DFT results

cubic SrZr3O4F6 (Fm-3m) | r²SCAN | Pugh ratio (K/G): 2.48 | vl: 6.91 km/s | vt: 3.54 km/s | Debye-averaged speed of sound: 3.96 km/s | Debye temperature TD: 521 K | minimum lattice contribution to the thermal conductivity: 1.5 W/m-K
tetragonal Ta4WRh (P4/mmm) | r²SCAN (remark: metallic, and in good metals electrons carry most of the heat) | Pugh ratio (K/G): 3.24 | vl: 4.52 km/s | vt: 2.11 km/s | Debye-averaged speed of sound: 2.38 km/s | Debye temperature TD: 276 K | minimum lattice contribution to the thermal conductivity: 0.74 W/m-K
EuAuCd (Pnma) | r²SCAN (remark: metallic, and in good metals electrons carry most of the heat) | Pugh ratio (K/G): 2.62 | vl: 2.93 km/s | vt: 1.47 km/s | Debye-averaged speed of sound: 1.65 km/s | Debye temperature TD: 169 K | minimum lattice contribution to the thermal conductivity: 0.38 W/m-K
cubic LaMgAuZn (F-43m) | r²SCAN (remark: metallic, and in good metals electrons carry most of the heat) | Pugh ratio (K/G): 3.96 | vl: 3.37 km/s | vt: 1.47 km/s | Debye-averaged speed of sound: 1.66 km/s | Debye temperature TD: 175 K | minimum lattice contribution to the thermal conductivity: 0.44 W/m-K
hexagonal BaAl(BO3)F2 (P-62c) | r²SCAN | Pugh ratio (K/G): 1.84 | vl: 5.52 km/s | vt: 3.10 km/s | Debye-averaged speed of sound: 3.45 km/s | Debye temperature TD: 447 K | minimum lattice contribution to the thermal conductivity: 1.2 W/m-K
monoclinic C6H6N2O2 (P21/c) | r²SCAN+rVV10 | Pugh ratio (K/G): 2.20 | vl: 4.84 km/s | vt: 2.58 km/s | Debye-averaged speed of sound: 2.88 km/s | Debye temperature TD: 413 K | minimum lattice contribution to the thermal conductivity: 1.3 W/m-K
monoclinic Y2Rh2Al (C2/c) | r²SCAN (remark: metallic, and in good metals electrons carry most of the heat) | Pugh ratio (K/G): 3.31 | vl: 4.73 km/s | vt: 2.20 km/s | Debye-averaged speed of sound: 2.47 km/s | Debye temperature TD: 270 K | minimum lattice contribution to the thermal conductivity: 0.68 W/m-K
monoclinic PrPO4 (P21/c) | r²SCAN | Pugh ratio (K/G): 2.05 | vl: 6.25 km/s | vt: 3.40 km/s | Debye-averaged speed of sound: 3.79 km/s | Debye temperature TD: 486 K | minimum lattice contribution to the thermal conductivity: 1.3 W/m-K
trigonal Mg2Al2Po5 (P-3m1) | r²SCAN+rVV10 | Pugh ratio (K/G): 1.98 | vl: 2.77 km/s | vt: 1.52 km/s | Debye-averaged speed of sound: 1.70 km/s | Debye temperature TD: 158 K | minimum lattice contribution to the thermal conductivity: 0.32 W/m-K
ZrTaCo (Fmmm) | r²SCAN (remark: metallic, and in good metals electrons carry most of the heat) | Pugh ratio (K/G): 3.53 | vl: 4.70 km/s | vt: 2.13 km/s | Debye-averaged speed of sound: 2.40 km/s | Debye temperature TD: 281 K | minimum lattice contribution to the thermal conductivity: 0.77 W/m-K
La5Sn2NTe (P4/mmm) | r²SCAN+rVV10 (remark: metallic, and in good metals electrons carry most of the heat) | Pugh ratio (K/G): 2.35 | vl: 3.91 km/s | vt: 2.04 km/s | Debye-averaged speed of sound: 2.28 km/s | Debye temperature TD: 215 K | minimum lattice contribution to the thermal conductivity: 0.45 W/m-K
SrNiF5 (P21/c) | r²SCAN+U | Pugh ratio (K/G): 1.67 | vl: 4.29 km/s | vt: 2.47 km/s | Debye-averaged speed of sound: 2.75 km/s | Debye temperature TD: 350 K | minimum lattice contribution to the thermal conductivity: 0.94 W/m-K
chalcopyrite In0.5Ga0.5As | r²SCAN+rVV10 | Pugh ratio (K/G): 1.82 | vl: 4.58 km/s | vt: 2.58 km/s | Debye-averaged speed of sound: 2.87 km/s | Debye temperature TD: 292 K | minimum lattice contribution to the thermal conductivity: 0.63 W/m-K
TiCrC2 (P63/mmc) | r²SCAN (remark: metallic, and in good metals electrons carry most of the heat) | Pugh ratio (K/G): 1.35 | vl: 9.54 km/s | vt: 5.82 km/s | Debye-averaged speed of sound: 6.43 km/s | Debye temperature TD: 917 K | minimum lattice contribution to the thermal conductivity: 2.7 W/m-K
orthorhombic TiRhPdPt (Pmmm) | r²SCAN (remark: metallic, and in good metals electrons carry most of the heat) | Pugh ratio (K/G): 2.10 | vl: 5.48 km/s | vt: 2.96 km/s | Debye-averaged speed of sound: 3.30 km/s | Debye temperature TD: 403 K | minimum lattice contribution to the thermal conductivity: 1.1 W/m-K
cubic Cu3MgMn4O12 (Im-3) | r²SCAN+U | Pugh ratio (K/G): 1.82 | vl: 8.29 km/s | vt: 4.67 km/s | Debye-averaged speed of sound: 5.19 km/s | Debye temperature TD: 738 K | minimum lattice contribution to the thermal conductivity: 2.2 W/m-K